{"compound": "Li3Ni2Si2", "space_group": "R-3m", "method": "r²SCAN", "total magnetic moment [μB/formula unit]": 0.00}
{"compound": "lanthanum iron oxide (LaFeO₃)", "space_group": "Imma", "method": "HSE", "remark": "other calculations of this phase find no net moment", "total magnetic moment [μB/formula unit]": 5.0}
{"compound": "FeVY₂O₂Se₄", "space_group": "C2/m", "method": "AM05+U", "remark": "another spin order may be lower", "net magnetic moment [μB per formula unit]": 5.09}
{"compound": "lithium lanthanum arsenide (Li₂LaAs₂)", "space_group": "P3̄m1", "method": "r²SCAN", "magnetic moment [μB/formula unit]": 0.00}
{"compound": "scandium ruthenium iron oxide (Sc₂RuFeO₆)", "space_group": "C2/m", "method": "r²SCAN", "remark": "another spin order may be lower", "magnetic moment [μB per formula unit]": 5.85}
{"compound": "FeCa₂O₃Br", "space_group": "P4/nmm", "method": "MN15-L", "remark": "not the ground state", "magnetic moment per formula unit [μB]": 5.00}
{"compound": "strontium iridium nitride (Sr₃IrN₃)", "space_group": "P6₃/m", "method": "GGA-PBE", "total spin moment [μB/formula unit]": 0.00}
{"compound": "Cu2Nb2Se3S", "space_group": "P212121", "method": "r2SCAN+rVV10", "total moment μ_tot [μB per formula unit]": 0.00}